Computed values

Formula; Symmetry; System; Method; Result
PbZrO3; Pbam; Bi on Pb's site, site 4h at 0.19 0.12 0.5; r²SCAN with HSE06 band edges; emission width at 300 K (hole capture at charge -3) 0.53 eV
ZrMo2O8; C2/m; Nb on Mo's site; DD-RSH-CAM; emission width at 300 K (electron capture at charge 0) 0.87 eV